{"formula": "ZnInAsTe", "sg": "R3m", "xc": "r²SCAN+rVV10", "distance to the convex hull [meV/atom]": 10, "cohesive energy Ec [eV/atom]": 2.91, "mass per unit volume [g cm⁻³]": 5.64, "E_form (SOC) [eV/atom]": -0.433}
{"formula": "MgAl2GeN4", "sg": "I-42m", "case": "hole carriers", "xc": "HSE06+SOC", "peak τ-scaled power factor σS²/τ at 300 K [×10¹⁰ W/(m K² s)]": 42, "peak τ-scaled power factor σS²/τ at 600 K [×10¹⁰ W/(m K² s)]": 76, "peak τ-scaled power factor σS²/τ at 900 K [×10¹⁰ W/(m K² s)]": 86}
{"formula": "VCoNi6", "sg": "Amm2", "xc": "r²SCAN", "average Bader charge of V [e]": 1.13, "average Bader charge of Co [e]": -0.02, "average Bader charge of Ni [e]": -0.19}
{"formula": "Te-Ge-Ga glass (13 at.% Ge and 9 at.% Ga, balance Te)", "xc": "HSE06", "remark": "a learned potential made the glass", "calculated band gap excluding tail states [eV]": 1.312}
{"formula": "NaAg3Li2Sb2", "sg": "P3m1", "xc": "r²SCAN+D3(BJ)", "mean density of states in a window of roughly ±0.4 eV centred on EF [states/eV per atom]": 0.057}
{"formula": "ordered Ba0.25Sr0.75O", "sg": "Pm-3m", "case": "at 300 K", "xc": "r²SCAN", "frequency at 50% cumulative lattice thermal conductivity for 100 nm grains [1/cm]": 86, "frequency at 90% cumulative lattice thermal conductivity for 100 nm grains [1/cm]": 300}
{"formula": "FeAl6(100) [Cmcm] on Zn2SnO4(100) [Imma] [spinel (110)]", "xc": "r²SCAN+rVV10", "shortest nearest-neighbor distance across the interface [Å]": 1.76, "interface dipole Δ [eV]": -0.716}
{"formula": "Sc4AuCu3", "sg": "P4/mmm", "case": "on the lattice of Sc4AuZn3", "xc": "HSEsol", "calculated bandgap energy [eV]": 0.0}
{"formula": "BaSr2TeO6", "sg": "R-3", "xc": "r²SCAN", "distance to the convex hull [meV/atom]": 97, "cohesive energy Ec [eV/atom]": 4.96, "mass per unit volume [g cm⁻³]": 5.50, "E_form (SOC) [eV/atom]": -2.456}
{"formula": "LiTiON", "sg": "Pmmn", "xc": "r²SCAN", "conduction-band effective mass [mₑ]": 1.10}
{"formula": "Si27.5Al8.6Zr3.1O34N26.7 glass", "xc": "r²SCAN+rVV10", "remark": "a learned potential made the glass", "vibrational specific heat (harmonic, T = 100 K) [J/g·K]": 0.202, "vibrational specific heat (harmonic, T = 150 K) [J/g·K]": 0.347, "vibrational specific heat (harmonic, T = 200 K) [J/g·K]": 0.474, "vibrational specific heat (harmonic, T = 250 K) [J/g·K]": 0.583, "vibrational specific heat (harmonic, T = 300 K) [J/g·K]": 0.673, "vibrational specific heat (harmonic, T = 400 K) [J/g·K]": 0.807}
{"formula": "Cr3NbZr2N6", "sg": "P3m1", "case": "on the lattice of Cr3NbTi2N6", "xc": "PBEsol", "average nearest-neighbor distance ⟨dNN⟩ [Å]": 2.052, "average distance from the Zr site to its 6 nearest neighbors [Å]": 2.184}